First-principles data

According to r2SCAN, monoclinic Ag2 La2 O5 (space group C2/m) (-3% biaxial strain parallel to (100)) has an electronic DOS in a window of about ±0.2 eV centered on the Fermi energy of 0.273 states/eV per atom and an average in-plane stress (σxx + σyy)/2 (tensile > 0) of -6.920 GPa.
At the HSEsol+SOC level, Mo2W3C5 (space group Amm2) shows an electronic DOS in a window of about ±0.2 eV centered on the Fermi energy of 0.124 states/eV per atom.
At the r2SCAN level, Zn2P (space group Fm-3m) shows an electronic DOS in a window of about ±0.2 eV centered on the Fermi energy of 0.516 states/eV per atom, a mean magnitude of the group velocity on the Fermi surface of 7.626 10⁵ m/s, a ħω_p (directional average) of 7.302 eV and a ρ0λ averaged over transport directions of 7.830 10⁻¹⁶ Ω m².
At the LDA level, monoclinic Rh1 Sn1 Y2 (space group P2_1/m) shows an electronic DOS in a window of about ±0.2 eV centered on the Fermi energy of 0.523 states/eV per atom.
At the HSEsol+SOC level, tetragonal ordered Mg0.5Zn0.5Hf (space group P4mm) shows an electronic DOS in a window of about ±0.2 eV centered on the Fermi energy of 0.443 states/eV per atom and a mean magnitude of the group velocity on the Fermi surface of 5.477 10⁵ m/s.
According to PBEsol+SOC, A15 V3Sn (space group Pm-3n) (-1% [110] uniaxial strain) has an electronic DOS in a window of about ±0.2 eV centered on the Fermi energy of 1.619 states/eV per atom.
According to PBEsol, hexagonal Br2 I1 Sc1 (space group P6_3/mmc) has an electronic DOS in a window of about ±0.2 eV centered on the Fermi energy of 0.670 states/eV per atom.
At the r2SCAN level, tetragonal As2 Ba1 Co1 Ni1 (space group I-4m2) shows an electronic DOS in a window of about ±0.2 eV centered on the Fermi energy of 0.582 states/eV per atom, a degree of spin polarisation around EF of 17.84 % and a maximum local spin moment of 1.386 Bohr magnetons.
At the r2SCAN level, orthorhombic Al1 Au1 Cu1 Ga1 (space group Cmme) (same cell size and shape as IrCuGaAl) shows an electronic DOS in a window of about ±0.2 eV centered on the Fermi energy of 0.349 states/eV per atom.
According to PBEsol, tetragonal Np1 Os2 Si2 (space group I4/mmm) has an electronic DOS in a window of about ±0.2 eV centered on the Fermi energy of 2.087 states/eV per atom, a degree of spin polarisation around EF of 72.60 % and a maximum local spin moment of 3.256 Bohr magnetons.
At the r2SCAN level, RuIr8 (space group I4/mmm) (+3% uniaxial strain along [100], other dimensions held) shows an electronic DOS in a window of about ±0.2 eV centered on the Fermi energy of 0.860 states/eV per atom, a strain energy per atom of 25.58 meV/atom and a uniaxial stress σ (positive in tension) of 18.29 GPa.
At the r2SCAN level, Y2AsSb (space group P4/mmm) shows an electronic DOS in a window of about ±0.2 eV centered on the Fermi energy of 0.081 states/eV per atom.
At the PBEsol+SOC level, tetragonal Co1 Fe3 Mn1 Ni1 (space group P4mm) (+0.8% biaxial strain parallel to (001)) shows an electronic DOS in a window of about ±0.2 eV centered on the Fermi energy of 1.352 states/eV per atom, a maximum local spin moment of 2.719 Bohr magnetons and a largest magnitude of the atomic orbital moment μL of 0.066 Bohr magnetons.
At the rev-vdW-DF2 level, trigonal N3 Y1 Zr2 (space group P-3m1) shows an electronic DOS in a window of about ±0.2 eV centered on the Fermi energy of 0.273 states/eV per atom.
According to r2SCAN, Ti3MoIn2 (space group P4/mmm) has an electronic DOS in a window of about ±0.2 eV centered on the Fermi energy of 0.572 states/eV per atom, a ħω_p (directional average) of 2.287 eV, a Drude plasma frequency for light polarized in the basal plane of 2.557 eV, a ρ0λ averaged over transport directions of 25.74 10⁻¹⁶ Ω m² and a resistivity–mean free path product in the basal plane of 23.81 10⁻¹⁶ Ω m².
At the r2SCAN+rVV10 level, trigonal Nb1 Ni2 Ti1 Zn2 (space group P-3m1) shows an electronic DOS in a window of about ±0.2 eV centered on the Fermi energy of 0.413 states/eV per atom, a ħω_p (directional average) of 4.385 eV, a Drude plasma frequency for light polarized in the basal plane of 3.405 eV, a Drude plasma energy ħω_p along the c axis of 5.874 eV, a ρ0λ averaged over transport directions of 13.14 10⁻¹⁶ Ω m² and a resistivity–mean free path product in the basal plane of 18.14 10⁻¹⁶ Ω m².
According to HSE06, the (101) facet of tetragonal Cu1 Hf4 P1 (space group P4/mcc) (thickness t = 6.0 Å) has an electronic DOS in a window of about ±0.2 eV centered on the Fermi energy of 0.670 states/eV per atom.
At the r2SCAN+SOC level, TaW2B6 (space group R-3m) (-1.5% uniaxial strain along [11-20], other dimensions held) shows an electronic DOS in a window of about ±0.2 eV centered on the Fermi energy of 0.285 states/eV per atom, a strain energy per atom of 3.866 meV/atom and a uniaxial stress σ (positive in tension) of -9.565 GPa.
At the HSE06 level, rhombohedral Lu2 Se1 Si1 (space group R-3m) shows an electronic DOS in a window of about ±0.2 eV centered on the Fermi energy of 0.133 states/eV per atom.
At the r2SCAN level, tetragonal Au1 In3 Sb4 (space group I-42m) shows an electronic DOS in a window of about ±0.2 eV centered on the Fermi energy of 0.504 states/eV per atom.
According to r2SCAN, Ba2Mg (space group I4/mmm) has an electronic DOS in a window of about ±0.2 eV centered on the Fermi energy of 1.104 states/eV per atom and a mean magnitude of the group velocity on the Fermi surface of 3.824 10⁵ m/s.
At the PBEsol level, the (100) facet of tetragonal Co1 Fe4 Ni2 Pd1 (space group I4mm) (thickness t = 7.2 Å) shows an electronic DOS in a window of about ±0.2 eV centered on the Fermi energy of 1.021 states/eV per atom, a degree of spin polarisation around EF of -61.52 % and a maximum local spin moment of 2.969 Bohr magnetons.
At the r2SCAN level, CoPdGe4 (space group R-3m) (-3% biaxial strain in the (0001) plane) shows an electronic DOS in a window of about ±0.2 eV centered on the Fermi energy of 0.298 states/eV per atom and an average in-plane stress (σxx + σyy)/2 (tensile > 0) of -2.257 GPa.
At the rev-vdW-DF2 level, tetragonal Al1 Tl8 (space group I4/mmm) (same cell size and shape as In8Al) shows an electronic DOS in a window of about ±0.2 eV centered on the Fermi energy of 0.425 states/eV per atom.